DFT results

Within HSE06 + SOC, n-type carriers in Ag2PbGeS4 in Ama2, no. 40 is found to have a Seebeck coefficient α for a doping density of 1e+18/cm³ at 900 K of -703 μV/K, a Seebeck coefficient α for a doping density of 1e+19/cm³ at 900 K of -505 μV/K, a Seebeck coefficient α for a doping density of 1e+20/cm³ at 900 K of -308 μV/K and a Seebeck coefficient α for a doping density of 1e+21/cm³ at 900 K of -120 μV/K. Within HSE06 + SOC, holes in As2S5 in C2/c, no. 15 is found to have a Seebeck coefficient α for a doping density of 1e+18/cm³ at 900 K of 762 μV/K, a Seebeck coefficient α for a doping density of 1e+19/cm³ at 900 K of 564 μV/K, a Seebeck coefficient α for a doping density of 1e+20/cm³ at 900 K of 367 μV/K and a Seebeck coefficient α for a doping density of 1e+21/cm³ at 900 K of 179 μV/K. N-type carriers in SrZrSi3O9 in P-6c2, no. 188 was studied in r²SCAN + SOC, where its Seebeck coefficient α for a doping density of 1e+18/cm³ at 900 K equals -738 μV/K, its Seebeck coefficient α for a doping density of 1e+19/cm³ at 900 K equals -541 μV/K, its Seebeck coefficient α for a doping density of 1e+20/cm³ at 900 K equals -348 μV/K and its Seebeck coefficient α for a doping density of 1e+21/cm³ at 900 K equals -183 μV/K. Within HSE06 + SOC, n-type carriers in Ge3(PO4)F3 in P1, no. 1 is found to have a Seebeck coefficient α for a doping density of 1e+18/cm³ at 900 K of -761 μV/K, a Seebeck coefficient α for a doping density of 1e+19/cm³ at 900 K of -563 μV/K, a Seebeck coefficient α for a doping density of 1e+20/cm³ at 900 K of -365 μV/K and a Seebeck coefficient α for a doping density of 1e+21/cm³ at 900 K of -173 μV/K.